First-principles data

cubic CaSe (100) on a cubic Y2O3 (110) substrate by r2SCAN+rVV10 -> work of separation 0.796 J/m², shortest distance across 2.28 Å, interface dipole 1.56 eV
P63/mmc Ti2AlN(0001) on P-3m1 HfSe2(0001) by r2SCAN+rVV10 (remark: this method failed a lab check: work of separation) -> work of separation 1.93 J/m²
Sn(100) on PbF2(110) (fluorite structure) by r2SCAN+rVV10 (remark: this method failed a lab check: a work of adhesion's change between two substrates) -> work of separation 0.330 J/m², work of adhesion (at most twice the metal's surface energy) 0.333 J/m², contact angle 116 degrees
tetragonal InGaP2 (100) [zincblende (110)] on a cubic Tl2PtCl6 (110) substrate by r2SCAN+rVV10 -> work of separation 0.35 J/m², shortest distance across 2.09 Å, interface dipole -1.27 eV
P63/mmc La(0001) on P-1 Fe3Al2Si3(001) by r2SCAN+rVV10 (remark: this method failed a lab check: work of separation) -> work of separation 3.27 J/m²
cubic VN (100) on a monoclinic MoO2 (010) substrate by r2SCAN+rVV10 -> work of separation 1.14 J/m², shortest distance across 1.85 Å, contact potential -2.29 eV
Fd-3m Fe3O4(100) on C2/m Al2O3(100) by r2SCAN+rVV10 (remark: this method failed a lab check: work of separation) -> work of separation 1.82 J/m²
cubic LaH2 (111) on a hexagonal Ti (0001) substrate by r2SCAN+rVV10 -> work of separation 2.33 J/m², shortest distance across 1.99 Å, contact potential -2.09 eV